1. Mo$_{8}$V$_{3}$W (space group Immm): r²SCAN imaginary part of the interband dielectric function at 3 eV 21, imaginary part of the interband dielectric function at 5 eV 18
2. In$_{2}$O$_{6}$SnZn (space group R3): r²SCAN α$_{a}$ (300 K) 6.4 ×10⁻⁶ K⁻¹, coefficient of linear thermal expansion (CLTE) parallel to b at 300 K 6.4 ×10⁻⁶ K⁻¹, linear thermal expansion coefficient along the c axis at 300 K 9.8 ×10⁻⁶ K⁻¹
3. beta-O$_{8}$P$_{2}$Zn$_{3}$ (space group P2$_{1}$/c): HSE computed energy band gap 5.5 eV
4. Ba6MgZnO8 (space group R32): r²SCAN+rVV10 atomic volume 18 A^3/atom
5. scheelite-type H$_{4}$NO$_{4}$Tc: r²SCAN+rVV10 bulk modulus 28 GPa
6. Al$_{3}$Co$_{2}$Cu$_{2}$ (space group I4mm): PBEsol+DMFT maximum PM-phase persistent d-shell moment 0.294 Bohr magnetons, largest unscreened (instantaneous) d-shell local moment 1.366 Bohr magnetons, quasiparticle mass renormalisation 1.501
7. Ca$_{10}$O$_{3}$Sb$_{4}$ (space group I4/mmm): r²SCAN 3d-projected local density of states at the Fermi level per eV per calcium atom 0.51, 5s-projected local density of states at the Fermi level per eV per antimony atom 0.010, 5p-projected local density of states at the Fermi level per eV per antimony atom 0.041, 2p-projected local density of states at the Fermi level per eV per oxygen atom 0.019
8. K2NiF4-type F$_{4}$K$_{2}$Zn: r²SCAN mean Bader atomic volume of potassium 19.0 Å3, mean Bader atomic volume of zinc 8.2 Å3, mean Bader atomic volume of fluorine 15.0 Å3
9. Ru$_{7}$B$_{3}$(10$\bar{1}$0) (P6$_{3}$mc) covered by ScS(100) (Fm$\bar{3}$m): r²SCAN+rVV10 work of separation per unit area 3.05 J/m², shortest nearest-neighbor distance across the interface 2.42 Å, contact potential difference -1.99 eV
10. F$_{8}$Li$_{3}$Na$_{3}$Zn (space group R$\bar{3}$m): r²SCAN energy above the convex hull 46 meV/atom, cohesive energy 4.03 eV/atom, density 3.14 g/cm³
11. MnO$_{3}$Sn(11$\bar{2}$0) slab (space group R3c): r²SCAN+U+rVV10 (remark: a learned potential puts a cut that couldn't be used 0.30 J/m² lower) surface electron affinity E$_{ea}$ calculated with a semilocal XC functional 4.88 eV, surface ionization potential (semilocal DFT) 6.07 eV
12. F$_{2}$NaO$_{2}$Ru (space group P$\bar{4}$2$_{1}$c): r²SCAN magnetic moment 0.0 μ_B/atom